DFT results

We ran DFT (PBEsol) on triclinic VNb₃O₁₀ (#1) and found that its unit cell volume is 161.1 Å³ and its number of atoms in the cell is 14.

When orthorhombic InGa₃AsBi₃ (#25) is calculated with DFT (PBEsol), the unit-cell volume (Z = 1) is 245.7 Å³.

When tetragonal AlAu (#129) is calculated with HSEsol, the cell volume V is 64.93 Å³ and the number of formula units Z is 2.

When V2WP3 (P-62c) is calculated with r2SCAN meta-GGA, the cell volume V (Z = 2) is 164.5 Å³.

We ran r2SCAN+rVV10 on monoclinic C₃H₁₀NO₅P (#14) and found that its conventional cell volume (Z = 4) is 725.6 Å³.

When hexagonal ZnMgSe₂ (#186) is calculated with PET-MAD-S 1.6 (machine-learned potential), the unit cell volume is 196.2 Å³, the number of formula units Z is 2 and the volume per atom is 24.53 Å³.

When orthorhombic C₃Si₂ (#44) is calculated with PET-OMAD-S (machine-learned potential), the cell volume (Z = 4) is 189.7 Å³.

When trigonal GeSi₇O₁₆ (#152) is calculated with r2SCAN meta-GGA, the cell volume (72 atoms) is 915.8 Å³.

We ran r2SCAN meta-GGA on trigonal TaTi₆Zr₂ (#156) and found that its cell volume V (Z = 1) is 169.7 Å³.

We ran PBE+D3(BJ) on orthorhombic Zn₂Ca₃SrP₄ (#38) and found that its volume of the unit cell is 519.6 Å³ and its number of formula units Z is 2.

We ran rev-vdW-DF2 on GeSb2Te4 (R3m) and found that its volume of the unit cell (hexagonal axes) is 654.7 Å³ and its number of formula units Z is 3.

We ran DFT (PBE) on hexagonal Co₉CrNb₂ (#186) and found that its conventional cell volume (24 atoms) is 292.6 Å³ and its volume per atom is 12.19 Å³.

When hexagonal PtSrAs (#194) is calculated with DFT (PBE), the unit cell volume is 145.4 Å³, the number of atoms in the cell is 6 and the volume per atom is 24.23 Å³.

We ran r2SCAN meta-GGA on triclinic Au₂Zn₂O₃ (#2) and found that its cell volume is 193.3 Å³ and its number of formula units Z is 2.

When MgAgGa (P-6m2) is calculated with r2SCAN meta-GGA, the volume of the conventional unit cell (3 atoms) is 54.12 Å³ and the volume per atom is 18.04 Å³.

When CsCl-type lithium auride is calculated with r2SCAN meta-GGA, the unit cell volume (2 atoms) is 29.72 Å³ and the volume per atom is 14.86 Å³.

We ran r2SCAN+U on Mn2Fe6O11 (P1) and found that its volume of the unit cell is 205.6 Å³ and its number of formula units Z is 1.

When VMo (Imma) is calculated with MACE-MPA-0 (machine-learned potential), the volume of the conventional unit cell is 117.3 Å³ and the number of formula units Z is 4.

We ran LAK on TaIr2 (P6422) and found that its cell volume V (Z = 3) is 144.6 Å³ and its volume per atom is 16.06 Å³.

When triclinic Y₃Ge₂Si₂ (#2) is calculated with r2SCAN meta-GGA, the volume of the unit cell is 148.5 Å³ and the number of atoms in the cell is 7.

When Cu3C (R-3c) is calculated with r2SCAN+rVV10, the conventional cell volume (hexagonal axes, Z = 6) is 263.3 Å³.

We ran r2SCAN meta-GGA on Y3Pt2Sn4 (C2/m) and found that its volume of the conventional unit cell is 441.2 Å³ and its number of atoms in the cell is 18.

We ran DFT (PBEsol) on orthorhombic MoTi₃ (#74) and found that its unit cell volume is 253.3 Å³ and its number of atoms in the cell is 16.

We ran DFT (PBEsol) on rhombohedral MgSrNBr (#166) and found that its volume of the unit cell (hexagonal axes, 24 atoms) is 459.0 Å³.

We ran r2SCAN meta-GGA on Pt2Al (Pmma) and found that its cell volume is 350.6 Å³ and its number of formula units Z is 8.

When trigonal PtSnTiSe₆ (#156) is calculated with SCAN+rVV10, the unit cell volume is 210.6 Å³, the number of formula units Z is 1 and the volume per atom is 23.40 Å³.

When monoclinic PbThK₂SeS₃ (#6) is calculated with HSE06 hybrid DFT, the unit cell volume (8 atoms) is 236.3 Å³.

We ran r2SCAN+U on Mn(HPO3)(HPO4) (P1) and found that its unit cell volume (Z = 1) is 130.7 Å³.

We ran DFT (PBE) on orthorhombic Al₂InP₃ (#25) and found that its cell volume is 270.3 Å³, its number of atoms in the cell is 12 and its volume per atom is 22.53 Å³.

When monoclinic gallium(I) chloride (GaCl) (#12) is calculated with r2SCAN+D4, the cell volume is 216.3 Å³ and the number of formula units Z is 4.

When tetragonal ZnAuY₄ (#123) is calculated with DFT-LDA, the unit-cell volume (Z = 1) is 146.7 Å³.

When PbThSe (I4/mmm) is calculated with r2SCAN meta-GGA, the unit cell volume is 331.6 Å³ and the number of atoms in the cell is 12.